First-principles data

Calculations on hexagonal WSe2(0001) with a tetragonal Nb4O5(201) overlayer with r²SCAN+rVV10 yield a minimum distance across the interface d_min of 2.69 Å.
With r²SCAN+rVV10, we obtain for P63/mmc Mg(10-10) on F-43m BeSe(110) a minimum distance across the interface d_min of 2.61 Å and an interface dipole potential step ΔV of -0.66 eV.
Calculations on orthorhombic Bi2MoO6(120) with a trigonal GeO2(10-10) overlayer with r²SCAN+rVV10 yield a minimum distance across the interface d_min of 1.76 Å and an interface dipole potential step ΔV of 1.27 eV.
Calculations on cubic ZrO2(110) with a cubic Ni(110) overlayer, coincidence cell 2 with r²SCAN+rVV10 yield a minimum distance across the interface d_min of 1.92 Å and an interface dipole potential step ΔV of 1.11 eV.
Calculations on cubic CrN(100) with a hexagonal CrSb(10-10) overlayer with r²SCAN+rVV10 yield a minimum distance across the interface d_min of 2.20 Å and an interface dipole potential step ΔV of 1.14 eV.
Calculations on trigonal Ba3MgNb2O9(01-11) with a hexagonal Ho(10-10) overlayer with r²SCAN+rVV10 yield a minimum distance across the interface d_min of 2.28 Å and an interface dipole potential step ΔV of 0.28 eV.
Calculations on Pm-3n Nb3Sn(110) on P63mc AlN(11-20) with r²SCAN+rVV10 yield a minimum distance across the interface d_min of 2.00 Å and an interface dipole potential step ΔV of -0.08 eV.
With r²SCAN+rVV10, we obtain for cubic Si(111) with a cubic CaO(100) overlayer, coincidence cell 3 a minimum distance across the interface d_min of 1.75 Å.